Compound & Symmetry & Case & experiment & Method & Remark & Result \\
\hline
ZrTi2AuC & P4/mmm, tetragonal & - & - & r²SCAN & - & electrons per atom (filled shells, Zr 4d) 3.1; band centre from the Fermi level (filled shells, Zr 4d) -2.63 eV; electrons per atom (filled shells, Ti 3d) 2.8; band centre from the Fermi level (filled shells, Ti 3d) -2.02 eV; electrons per atom (filled shells, Au 5d) 9.5; band centre from the Fermi level (filled shells, Au 5d) -4.96 eV \\
Na2ZrSb2Se6 & C2/m & - & - & r2SCAN+rVV10 shifted to the HSE06 gap & - & theoretical onset above band gap 0.13 eV; onset of direct absorption at 10 per μm 1.81 eV; efficiency of an ideal solar cell 0.5 μm thick by direct absorption 26.0 % \\
Pb–a-SiO2 interface & - & - & - & r2SCAN with HSE06 band edges & a learned potential made the glass; doubtful & hole barrier 5.415 eV \\
fcc Pb & - & - & - & PBEsol with spin–orbit coupling & - & resistivity rise at 300 K 0.34 % per K; resistivity at 77 K 5.3 μΩ cm; resistivity of 8nm wire along best of three axes at 300 K 34 μΩ cm; current weighted mean free path at 300 K 4.2 nm; Drude lifetime at 300 K 2.9 fs; electronic thermal conductivity by Wiedemann Franz at 300 K 34 W/(m K) \\
Ti2Nb2Ir & I4/mmm, tetragonal & - & - & r²SCAN & - & plasma frequency 5.17 eV; rms Fermi velocity 4.60 ×10⁵ m/s; resistivity times mean free path 8.71 ×10⁻¹⁶ Ω m²; lowest plasma frequency 2.85 eV; highest plasma frequency 6.01 eV; resistivity times mean free path along best axis 6.45 ×10⁻¹⁶ Ω m² \\
YAg3Sc2S6 & C2/m & - & - & r²SCAN & - & bulk modulus 45 GPa \\
BiSiF7 & P21, monoclinic & n-type carriers & - & HSE06 with spin–orbit coupling & The electrons are so heavy that they may hop rather than move in bands, which the calculation assumes & highest power factor over relaxation time (300 K) 7.1 ×10¹⁰ W/(m K² s); highest power factor over relaxation time (600 K) 11 ×10¹⁰ W/(m K² s); highest power factor over relaxation time (900 K) 13 ×10¹⁰ W/(m K² s) \\
FeCo5Zn2 & I4/mmm & - & - & PET-OMat-S (machine-learned potential) & without LO-TO splitting & highest zone-center phonon frequency 272 cm-1 \\
KAgMnI4 & I-4, tetragonal & - & - & r2SCAN+U+rVV10 & - & distance to the next valence band of its spin 0.15 eV \\
In2SeS & Pmn21, orthorhombic & 2:2 superlattice & - & PBEsol & doubtful: it relaxed to a cell whose proportions differ from the given one's by over 8% & formation energy -0.50 eV/atom \\
AlPO4 & P21 & +2.4% biaxial strain in the (001) plane, other dimensions held & - & HSE06 & - & lowest optical phonon at the zone centre (negative if imaginary) -27.58 cm⁻¹ \\
CaAl2Te4 & I422, tetragonal & (100)-oriented surface, slab thickness = 4.0 Å & - & sX-LDA & - & theoretical band gap 2.32 eV \\
CsSbTeO6 & Imma & - & - & r²SCAN & - & field gradient Vzz (Cs) -0.19 ×10²¹ V/m²; field gradient's asymmetry (Cs) 0.35; quadrupole coupling size (Cs) 0.016 MHz; highest NQR line (Cs) 0.003 MHz; field gradient Vzz (Sb) -9.07 ×10²¹ V/m²; field gradient's asymmetry (Sb) 0.36 \\
B2 TiNi & Pm-3m & - & C44 = 40 GPa (B2) & MS2 & - & elastic constant C33 193 GPa; elastic constant C44 69.9 GPa; elastic constant C66 69.9 GPa \\
Pt7Ni2 & P-31m, trigonal & (11-20) plane strained biaxially by +2.4%, remaining dimensions unchanged & - & SevenNet-0 (machine-learned potential) & without LO-TO splitting & highest zone-center phonon frequency 181 cm-1 \\
SrYAuSe3 & P21/m, monoclinic & - & - & r2SCAN+rVV10 & - & shear modulus 22.3 GPa; Young's modulus 58.4 GPa; Poisson ratio 0.31; density 6.60 g/cm³; hydrostatic bulk modulus 50.2 GPa; universal anisotropy index 2.3 \\
WSe2 & P-6m2 & - & - & r²SCAN & - & powder d 3.93 pm/V; largest d with pump and harmonic polarised alike 5.70 pm/V; Miller ratio 0.004 pm/V \\
PbZrO3 & Pnma, orthorhombic & - & PbZrO3 (orthorhombic (I), Pbam): bulk modulus = 154 GPa (K0' fixed at 4, Birch-Murnaghan fit, X-ray diffraction) & r²SCAN & - & bulk modulus 164 GPa \\
Sc4Ta2Ga3C3 & C2/c, monoclinic & - & - & r²SCAN & - & resistivity times mean free path along worst axis 71.0 ×10⁻¹⁶ Ω m² \\
BaPt2P3 & P21/c, monoclinic & - & - & r²SCAN & - & highest polar longitudinal frequency 482 cm-1 \\
alpha-Cu2P2O7 & C2/c & (110) surface, ending in 3 O over Cu & - & r²SCAN & - & moment within spheres of topmost atoms (Cu) 0.64 μB \\
Re on amorphous HfSiO4 & - & - & - & r²SCAN & a learned potential made the glass; this method failed a lab check: effective work function on HfO₂ & effective work function 4.44 eV \\
YLuInSc3Pd6 & Imm2, orthorhombic & - & - & r²SCAN & - & mean distance from In to its 8 nearest neighbours 2.912 Å \\
IrRh5Co4 & Cmmm, orthorhombic & - & - & PET-OMat-S (machine-learned potential) & not the ground state & volume 12.8 Å³/atom \\